Cd4ZnSe2Te3 (space group R3m) by r2SCAN meta-GGA → unit cell volume (hexagonal axes, 30 atoms) 940.7 Å³, volume per atom 31.36 Å³
CaBiO(PO4) (space group P-1) by r2SCAN meta-GGA → unit cell volume (Z = 2) 223.5 Å³
khatyrkite (Al2Cu) by EAM (force field) → unit cell volume (12 atoms) 189.0 Å³
HfNb3Si4 (space group Pmmn) by DFT (PBEsol) → unit cell volume (Z = 2) 254.9 Å³
Pd2Pt2SiGe3 (space group Pm) by DFT-LDA → unit cell volume 124.5 Å³, number of atoms in the cell 8
Hf2InC MAX phase (space group P63/mmc) by DFT (PBEsol) → unit cell volume (Z = 2) 137.8 Å³, volume per atom 17.22 Å³
Li3CuH4 (space group Pmn21) by r2SCAN meta-GGA → unit cell volume 144.5 Å³, number of atoms in the cell 16, volume per atom 9.030 Å³
Cu2PF (space group P-1) by r²SCAN+rVV10 → unit cell volume (80 atoms) 1034 Å³
K4HfO4 (space group P-1) by r2SCAN meta-GGA → unit cell volume (18 atoms) 364.5 Å³
MoSeTe (space group Pm) by rVV10 → unit cell volume 146.0 Å³, number of formula units Z 2
CuAu-ordered GaAlN2 (space group P-4m2) by LAK → unit cell volume 44.51 Å³, number of formula units Z 1
RaS·8H2O (space group Amm2) by r²SCAN+rVV10 → unit cell volume 431.1 Å³, number of atoms in the cell 52, volume per atom 8.290 Å³
Sc2TiN (space group Immm) by DFT (PBEsol) → unit cell volume 131.8 Å³, number of atoms in the cell 8
K2GeBr4 (space group C2/m) by DFT-LDA → unit cell volume 407.9 Å³, number of formula units Z 2
Sc2WC2 (space group C2/c) by HSE06 hybrid DFT → unit cell volume 277.5 Å³, number of formula units Z 4
InAuZrTe3 (space group Cmcm) by DFT (PBEsol) → unit cell volume (Z = 4) 634.4 Å³